Simulation summary

DFT (PBEsol) gives monoclinic Sn$_{4}$Rh$_{5}$CoLa$_{4}$ [Pm] a mean first-shell distance ⟨R⟩ for the La site of 3.128 Å.